Simulation summary

orthorhombic perovskite CaS3Zr, Ni_{Zr} / r2SCAN with HSE06 band edges (remark: further charges may be stable) / emission linewidth at 300 K for electron capture by the -1 charge state: 0.38 eV
indium gallium zinc oxide (ZnInGaO4) [No. 160], K-for-Zn substitution / r2SCAN with HSE06 band edges (remark: further charges may be stable) / emission linewidth at 300 K for electron capture by the 0 charge state: 0.56 eV
ordered GaSb0.25As0.75 [P-43m, cubic], Sb_{Ga} / r2SCAN+rVV10 with HSE06 band edges (remark: further charges may be stable) / emission linewidth at 300 K for electron capture by the +2 charge state: 0.26 eV
rock-salt MgO, Fe_{i} / DD-RSH-CAM (remark: further charges may be stable) / emission FWHM at 300 K for hole capture in charge state +1: 0.83 eV
Tb3WO6(BO3) [P63], Tb vacancy / r2SCAN with HSE06 band edges (remark: further charges may be stable) / emission linewidth at 300 K for electron capture by the -2 charge state: 0.79 eV
PbZrO3 [Pbam], Pb on Zr's site / r2SCAN with HSE06 band edges / emission linewidth at 300 K for electron capture by the -1 charge state: 0.65 eV
B-O5Ta2 [C2/c, monoclinic], Ge_{Ta} / r2SCAN with HSE06 band edges / emission linewidth at 300 K for electron capture by the 0 charge state: 0.56 eV
ferroelectric LiO3Ta, V_{O} / r2SCAN with HSE06 band edges (remark: further charges may be stable) / emission FWHM at 300 K for hole capture in charge state +1: 0.70 eV